Simulation summary

HI3O8 (P2_1/c) was studied in r²SCAN+rVV10 shifted to the HSE06 gap, where its direct absorption onset at α = 1 μm⁻¹ equals 3.80 eV, its computed absorption threshold measured from the band-gap energy equals 0.07 eV, its direct absorption onset at α = 10 μm⁻¹ equals 4.44 eV, its absorption coefficient at 589 nm from direct transitions equals 0.00 per μm and its ideal solar cell efficiency for a 0.5 μm thick absorber with direct absorption only equals 0.3 %.
Within r²SCAN+rVV10, Ra2PI (R-3m) is found to have an E above hull of 0.0 meV atom⁻¹, a cohesive energy of the solid of 3.66 eV atom⁻¹, a density of 5.81 g/cm³ and an E_form (SOC) of -1.567 eV atom⁻¹.
Ca2NiPd3Sb4 (P-4m2) was studied in r2SCAN meta-GGA, where its resistivity × MFP, worst axis equals 25.5 ×10⁻¹⁶ Ω m².
A (102) slab of YAgSb2 (P4/nmm) (AgSb-terminated, with Y beneath) was studied in r2SCAN meta-GGA, where its Δz of surface Ag (positive away from the slab center) equals -0.34 Å and its Δz of surface Sb (positive away from the slab center) equals 0.14 Å.
Within r2SCAN meta-GGA, Sc2CoGeSi (C2/m) is found to have a plasma energy ħω_p of 1.84 eV, a vF,rms of 1.94 ×10⁵ m/s, a ρλ of 31.9 ×10⁻¹⁶ Ω m², a lowest Drude plasma frequency of 1.44 eV, a maximum plasma energy ħω_p of 2.14 eV and a best-axis ρλ of 21.8 ×10⁻¹⁶ Ω m².
Within r²SCAN+rVV10, Nb6SI9 (P-1) is found to have a shortest Nb–S distance of 2.44 Å and a shortest Nb–I distance of 2.83 Å.
Within HSE06 hybrid DFT, a (10-11) slab of rhombohedral gadolinium oxyfluoride (F-terminated, with Gd beneath, from the bulk band edges) is found to have a conduction band minimum below the vacuum level of 1.7 eV.
TiV6Al2 (C2/m) was studied in r2SCAN meta-GGA, where its largest sphere-integrated spin magnetic moment equals 1.61 μ_B.
MnSbPoO6 (Cc) was studied in r²SCAN+U, where its magnetization equals 0.41 T.
Within r2SCAN meta-GGA, Zr4NbNi5Sn5 (R3m) is found to have a plasma energy ħω_p of 1.68 eV, a vF,rms of 2.71 ×10⁵ m/s, a ρλ of 47.5 ×10⁻¹⁶ Ω m², a lowest Drude plasma frequency of 0.97 eV, a maximum plasma energy ħω_p of 1.95 eV and a best-axis ρλ of 35.8 ×10⁻¹⁶ Ω m².
Within r2SCAN meta-GGA, Sr3Pd4Zn2 (C2/m) is found to have a plasma energy ħω_p of 3.86 eV, a vF,rms of 6.24 ×10⁵ m/s, a ρλ of 21.5 ×10⁻¹⁶ Ω m², a lowest Drude plasma frequency of 3.16 eV, a maximum plasma energy ħω_p of 4.56 eV and a best-axis ρλ of 15.9 ×10⁻¹⁶ Ω m².
Within r2SCAN meta-GGA, PtZn3 (P63/mmc) is found to have a volume per atom of 14 Å³/atom.
Lu2Co3Si5 (C2/c) was studied in r2SCAN meta-GGA, where its net magnetic moment μ equals 0.0 Bohr magnetons per atom.
Within r2SCAN meta-GGA, Ba2HfP2N6 (R-3m) (remark: without LO-TO splitting) is found to have a highest-frequency Γ mode without LO–TO splitting of 1097 cm⁻¹.
Within r²SCAN+rVV10 and HSE06, RuOF2 (Immm) is found to have a strongest IR peak position of 727 cm⁻¹, an absolute infrared intensity of the most intense band of 14400 km/mol, a total integrated IR intensity of 15428 km/mol and a wavenumber of the highest-lying longitudinal polar phonon of 992 cm⁻¹.
Within r2SCAN meta-GGA, TiFe2Pd6 (Fmmm) is found to have a net magnetic moment μ of 0.8 Bohr magnetons per atom.
Fm-3m TiN(100) on Cmcm VB(010) was studied in r²SCAN+rVV10, where its work of separation W_sep equals 6.02 J/m², its shortest nearest-neighbour distance across the interface equals 1.96 Å and its work function difference (TiN minus VB) equals -1.14 eV.
Within r2SCAN meta-GGA, MnAu12Zn3 (P-6m2) is found to have a ⟨V_Bader⟩(Mn) of 11.1 Å^3, a ⟨V_Bader⟩(Au) of 18.5 Å^3 and a ⟨V_Bader⟩(Zn) of 11.5 Å^3.
ZnIn4As4S (R3m) was studied in r2SCAN meta-GGA, where its heat of formation equals -0.5 eV atom⁻¹.
Within r2SCAN meta-GGA, UNi2P2 (I4/mmm) is found to have an electric field gradient Vzz at Ni of 1.74 ×10²¹ V/m², an electric field gradient asymmetry η at the nickel nucleus of 0.18, a magnitude of the Ni quadrupole coupling constant of 6.83 MHz, a highest ν_NQR(Ni) of 3.43 MHz, an electric field gradient Vzz at P of 6.62 ×10²¹ V/m² and an electric field gradient asymmetry η at the phosphorus nucleus of 0.08.
Ir2Ga (C2/m) was studied in r2SCAN meta-GGA, where its volume per atom equals 14 Å³/atom.
Ca4AgAuN2 (Amm2) was studied in r2SCAN meta-GGA, where its PDOS(EF) of calcium 3d orbitals per eV per atom of Ca equals 0.028, its PDOS(EF) of silver 4d orbitals per eV per atom of Ag equals 0.004, its PDOS(EF) of gold 5d orbitals per eV per atom of Au equals 0.005 and its PDOS(EF) of nitrogen 2p orbitals per eV per atom of N equals 0.033.
Within r2SCAN meta-GGA, pyrochlore cadmium osmate is found to have an elastic stiffness constant C11 of 291 GPa, an elastic stiffness constant C12 of 137 GPa and an elastic stiffness constant C44 of 102 GPa.
TaNbB4 (P6/mmm) ((1,1) superlattice) was studied in BEEF-vdW, where its second-order elastic constant C44 equals 218.7 GPa, its ν_VRH equals 0.220, its longitudinal wave velocity of the polycrystalline aggregate equals 7.751 km/s, its transverse wave speed cT in a polycrystalline solid equals 4.646 km/s and its ΘD (elastic) equals 728.9 K.